Computed values

Formula & Space group & Functional & Result \\
\hline
GdAuSe2 & P-421m & r²SCAN & volume of the conventional unit cell 197.3 Å³; number of atoms in the cell 8; volume per atom 24.66 Å³ \\
Ga6Te2Se3S & P3m1 & rev-vdW-DF2 & cell volume V 314.0 Å³; number of atoms in the cell 12; volume per atom 26.16 Å³ \\
Ca$_{2}$Pd$_{3}$Al$_{9}$ & C2/c & r²SCAN & cell volume V (Z = 4) 959.3 Å³ \\
AuAsS2 & Pm & r2SCAN+D3(BJ) & unit cell volume 93.50 Å³; number of atoms in the cell 4; volume per atom 23.38 Å³ \\
WPtAu & P4/nmm & PBEsol & unit cell volume (6 atoms) 95.26 Å³ \\
CaCuSb & P63/mmc & r2SCAN+rVV10 & unit cell volume (Z = 2) 137.9 Å³ \\
PbCd$_{2}$S$_{3}$ & Cc & SevenNet-l3i5 (machine-learned potential) & cell volume 694.6 Å³; number of atoms in the cell 24; volume per atom 28.94 Å³ \\
ordered ScMg$_{1.5}$Zn$_{1.5}$ & R3m & r²SCAN & volume of the unit cell (hexagonal axes) 445.0 Å³; number of atoms in the cell 24 \\
BaCaZr$_{2}$O$_{6}$ & Cmmm & PET-OMAD-S (machine-learned potential) & unit cell volume 278.4 Å³; number of formula units Z 2 \\
TeCl$_{4}$ & C2/c & optB88-vdW & cell volume 2352 Å³; number of atoms in the cell 80; volume per atom 29.40 Å³ \\
BaMg$_{4}$GeSi$_{2}$ & P4/mmm & PBEsol & volume of the conventional unit cell 180.4 Å³; number of formula units Z 1; volume per atom 22.54 Å³ \\
Hf3N & Cmmm & r²SCAN & unit-cell volume (8 atoms) 138.5 Å³; volume per atom 17.31 Å³ \\